Calculated properties

DFT (r2SCAN) gives Rb2Li4Gd4S9 [C2/m] a ΔH<sub>f</sub> of -2.0 eV/atom.

DD-RSH-CAM predicts that a missing S atom (v<sub>S</sub>) in orthorhombic Cu<sub>2</sub>SiS<sub>3</sub> [Cmc2<sub>1</sub>] (site 8b at 0.16 0.18 0.38) (remark: further charges may be stable) has a (0/−1) acceptor level above the valence band of 2.23 eV, a (0/−1) acceptor level below the conduction band of 0.77 eV, a (−1/−2) double acceptor level above the valence band of 2.30 eV and a (−1/−2) double acceptor level below the conduction band of 0.71 eV.

r2SCAN+SOC gives rhombohedral Ta<sub>3</sub>V<sub>3</sub>Sn<sub>2</sub> [R32] an orbital moment per Ta atom (M ∥ a) of -0.008 Bohr magnetons, an orbital moment per V atom (M ∥ a) of -0.047 Bohr magnetons, a Ta orbital moment for magnetization along [0.50 1 −0.15] of -0.006 Bohr magnetons and a V orbital moment for magnetization along [0.50 1 −0.15] of -0.046 Bohr magnetons.

r2SCAN+rVV10 with HSE06 band edges predicts that a S interstitial (S<sub>i</sub>) in monoclinic HgCd<sub>2</sub>S<sub>3</sub> [Cc] has an E<sub>ZPL</sub> (electron capture, initial charge +1) of 0.93 eV, a relaxation energy for electron capture in charge state +1 of 0.49 eV, an average phonon energy for electron capture in charge state +1 of 30 meV, a lower bound to the Huang-Rhys S factor for electron capture at a centre in charge state +1 of 16.5, a classical electron capture barrier ΔE<sub>b</sub> (initial charge +1) of 0.10 eV and an emission peak energy for radiative electron capture in charge state +1 of 0.44 eV.

r2SCAN+U predicts that SrCuNiF6 [C2] has an E_above_hull of 42 meV/atom and a volumetric mass density of 4.27 g/cm^3.

DFT (r2SCAN) predicts that monoclinic Ag<sub>2</sub>MnV<sub>2</sub>Se<sub>6</sub> [C2/m] has a V<sub>zz</sub>(V) of -0.57 ×10²¹ V/m², an asymmetry parameter η of the V EFG tensor of 0.38, an absolute value of the nuclear quadrupole coupling constant of vanadium of 0.717 MHz and a highest zero-field quadrupole resonance frequency of the V nuclei of 0.151 MHz.

DFT (r2SCAN) gives hexagonal Dy<sub>5</sub>Tl<sub>3</sub> [P6<sub>3</sub>/mcm] a V<sub>zz</sub>(Tl) of 39.5 ×10²¹ V/m² and an asymmetry parameter η of the Tl EFG tensor of 0.08.

DFT (r2SCAN) predicts that monoclinic CaAl<sub>2</sub>GeO<sub>6</sub> [C2/c] (remark: has imaginary modes) has an ε<sub>∞</sub> of 2.89, a refr. index of 1.70, a refractive index anisotropy (Δn) of 0.052, a sub-bandgap reflectance of 0.067, an electronic polarizability volume of 11.3 Å³ per formula unit and a highest polar LO phonon frequency of 928 cm-1.

r2SCAN0 predicts that Se on the O site (Se<sub>O</sub>) (site 4 of 4) in orthorhombic SrPbHf<sub>2</sub>O<sub>6</sub> [Amm2] (1 in 18) has a calculated largest energy gap near the Fermi level of 5.053 eV and a calculated highest occupied to lowest unoccupied eigenvalue gap of 5.053 eV.

hybrid DFT (HSE06) gives C on the Sb site (C<sub>Sb</sub>) in cubic ordered Ga<sub>0.75</sub>Al<sub>0.25</sub>Sb [P-43m] a (0/−1) acceptor level above the valence band of 0.02 eV and a (0/−1) acceptor level below the conduction band of 1.04 eV.

r2SCAN+rVV10 and PBEsol gives rhombohedral RbGdSe<sub>2</sub> [R-3m] a low-frequency dielectric constant of 12.

DD-RSH-CAM gives a missing Te atom (v<sub>Te</sub>) in orthorhombic CsHoCdTe<sub>3</sub> [Cmcm] (site 8f at 0 0.38 0.54) (remark: further charges may be stable; 4f levels left out) a (+2/0) transition level above the valence band of 0.92 eV and a (+2/0) transition level below the conduction band of 1.63 eV.

DFT (r2SCAN) predicts that the (100) surface of YMn2PN [Cmcm] (3.6 Å film) has a mean nearest-neighbour distance of 2.124 angstrom, a film thickness t from the outermost nuclear positions of 2.587 angstrom and a separation of the closest pair of atoms of 1.988 angstrom.

r2SCAN+SOC gives electrons in Hg(IO3)2 [P21] a 300 K Seebeck coefficient when doped to 1e+18 carriers per cubic centimeter of -576 μV/K, a 300 K Seebeck coefficient when doped to 1e+19 carriers per cubic centimeter of -379 μV/K, a 300 K Seebeck coefficient when doped to 1e+20 carriers per cubic centimeter of -195 μV/K and a 300 K Seebeck coefficient when doped to 1e+21 carriers per cubic centimeter of -64 μV/K.

r2SCAN+rVV10 predicts that LiCePo2 [R-3m] has a Ce-projected spin moment magnitude from a calculation with spin-orbit coupling of 1.06 Bohr magnetons.

DFT-PBEsol predicts that monoclinic Al<sub>3</sub>PAsSb [Cm] (remark: doubtful) has a low-frequency dielectric constant of 12.

r2SCAN+rVV10 predicts that Cs3Sn2I5Cl2 [I4/mmm] has a V<sub>zz</sub>(Sn) of -0.169 ×10²¹ V/m², an asymmetry parameter η of the Sn EFG tensor of 0.00, a V<sub>zz</sub>(Cl) of 7.51 ×10²¹ V/m², an asymmetry parameter η of the Cl EFG tensor of 0.00, an absolute value of the nuclear quadrupole coupling constant of chlorine of 14.8 MHz and a highest zero-field quadrupole resonance frequency of the Cl nuclei of 7.41 MHz.

r2SCAN+rVV10 with HSE06 band edges predicts that Co on the Au site (Co<sub>Au</sub>) in rhombohedral K<sub>3</sub>Au<sub>3</sub>Sb<sub>2</sub> [R-3m] has a (+1/0) donor level above the valence band of 0.34 eV and a (+1/0) donor level below the conduction band of 1.05 eV.

DFT (r2SCAN) gives monoclinic Cu<sub>2</sub>HfTe<sub>3</sub> [C2/m] (at 300 K) a κ<sub>L</sub> ∥ a (within one 100 nm grain) of 1.2 W/m-K, a κ<sub>L</sub> ∥ b (within one 100 nm grain) of 2.2 W/m-K and a single-grain lattice thermal conductivity κ<sub>l</sub> (c axis, 100 nm grain) of 0.93 W/m-K.

mBEEF predicts that Ta3Nb3Ru2 [I4mm] has a calculated E<sub>g</sub> of 0.0 eV.

DFT (r2SCAN) gives Cu3Sb [Fm-3m] a perceptual lightness L* of 86, a CIELAB a* of -1, a CIELAB b* of -1 and a chroma C* of 1.

r2SCAN+D4 predicts that a neutral In-on-Sb antisite (next to 3 Ga and 1 In) in InGa3AsSb3 [R3m] (32-atom cell, from the pure elements) (remark: doubtful: it includes the strain energy of another functional's geometry) has an E<sub>form</sub> of 1.4 eV.

SevenNet-l3i5 (machine-learned potential) gives tetragonal Mg<sub>2</sub>AlO<sub>4</sub> [I4/mmm] a ΔH<sub>f</sub> of -2.3 eV/atom.

DFT (r2SCAN) gives Ti4AlSnC2 [P-6m2] a V<sub>zz</sub>(Al) of -4.60 ×10²¹ V/m², an asymmetry parameter η of the Al EFG tensor of 0.00, an absolute value of the nuclear quadrupole coupling constant of aluminum of 16.3 MHz, a highest zero-field quadrupole resonance frequency of the Al nuclei of 4.89 MHz, a V<sub>zz</sub>(Sn) of -29.6 ×10²¹ V/m² and an asymmetry parameter η of the Sn EFG tensor of 0.00.

DFT (r2SCAN) gives monoclinic KY(NH<sub>2</sub>)<sub>4</sub> [C2/c] an E_above_hull of 0.0 meV/atom, a cohesive energy per atom of 3.68 eV/atom and a volumetric mass density of 2.08 g/cm^3.

DFT (r2SCAN) predicts that rhombohedral Mg<sub>3</sub>MnNi<sub>8</sub> [R3m] has a d ln M/d ln V of 0.76 and a bulk modulus −V(∂P/∂V) of 142 GPa.

TM gives the (110) surface of CuAlGe [F-43m] (6.1 Å film) (remark: doubtful: it includes the strain energy of another functional's geometry) a surface energy of 1.3 J/m².

DFT-PBEsol gives a neutral Ga vacancy (site 2 of 4) in Ga4N3As [Pm] (32-atom cell) an average DOS within approximately ±0.4 eV of the Fermi level of 0.205 states/eV per atom.

r2SCAN+U gives cubic Fe<sub>2</sub>Pt<sub>2</sub>O<sub>7</sub> [Fd-3m] a largest spin magnetic moment in an atom-centered sphere of 4.05 Bohr magnetons, a splitting between spin-up and spin-down bands averaged over the top 1 eV of filled states of 0.066 eV and an average spin splitting in the lowest 1 eV of unoccupied states of 0.031 eV.

DFT (r2SCAN) predicts that orthorhombic ZnAlON [Pca2<sub>1</sub>] has a refractive index n<sub>a</sub> (E ∥ a) of 2.020, a refractive index n<sub>b</sub> (E ∥ b) of 2.020 and a n<sub>c</sub> of 2.039.

r2SCAN+U gives monoclinic PbNi(SO<sub>4</sub>)<sub>2</sub> [C2/m] a distance between the nearest sulfur and oxygen atoms of 1.45 angstrom, a distance between the nearest nickel and oxygen atoms of 2.01 angstrom and a distance between the nearest lead and oxygen atoms of 2.60 angstrom.

r2SCAN+rVV10 gives orthorhombic RbP (rubidium monophosphide) [Pnma] a mean Rb Bader volume of 28.6 Å^3 and a mean P Bader volume of 30.8 Å^3.